First-principles data

With r2SCAN+U, we obtain for Ra2CuO3 (Cmcm, orthorhombic) a cell volume of 440.2 Å³ and a number of atoms in the cell of 24. With PET-MAD-S 1.6 (machine-learned potential), we obtain for zinc-blende AlP (F-43m) a conventional cell volume (Z = 4) of 164.2 Å³. With SevenNet-l3i5 (machine-learned potential), we obtain for YScAlN3 (P21) a cell volume V of 167.9 Å³, a number of formula units Z of 2 and a volume per atom of 13.99 Å³. Calculations on Na3H2I (Immm, orthorhombic) with HSE06 yield a unit cell volume of 246.0 Å³ and a number of atoms in the cell of 12. Calculations on BiSb5Te9 (Cm) with PBE+D3(BJ) yield a unit cell volume (Z = 2) of 955.5 Å³. With r2SCAN, we obtain for Fe5Ni2 (C2/m, monoclinic) a unit cell volume of 161.0 Å³ and a number of atoms in the cell of 14. With SevenNet-0 (machine-learned potential), we obtain for cubic perovskite RbHgF3 a cell volume V (5 atoms) of 99.41 Å³. With r2SCAN+rVV10, we obtain for SrMnCl4 (P2/m, monoclinic) a volume of the conventional unit cell of 160.7 Å³ and a number of formula units Z of 1. With r2SCAN+rVV10, we obtain for Y2BrCl2 (C2/m) a unit cell volume (20 atoms) of 531.4 Å³. Calculations on AuAl (P212121) with r2SCAN yield a volume of the conventional unit cell (Z = 4) of 138.0 Å³. Calculations on Cs3LaSb2O6 (P-3m1, trigonal) with r2SCAN+rVV10 yield a volume of the conventional unit cell (Z = 1) of 274.8 Å³. Calculations on Li4SrSb2 (R-3m) with PBEsol yield a unit cell volume (hexagonal axes, 21 atoms) of 472.0 Å³. Calculations on Pd5Al4Sn2 (P-3m1, trigonal) with r2SCAN yield a cell volume V of 180.7 Å³ and a number of atoms in the cell of 11. Calculations on AgSc5S8 (F-43m, cubic) with r2SCAN yield a volume of the conventional unit cell (56 atoms) of 1236 Å³. Calculations on hexagonal close-packed ruthenium with LDA yield a unit cell volume (2 atoms) of 26.17 Å³ and a volume per atom of 13.09 Å³. With LDA, we obtain for CdHgSnSiBi4 (I-4) a unit-cell volume of 545.5 Å³ and a number of formula units Z of 2.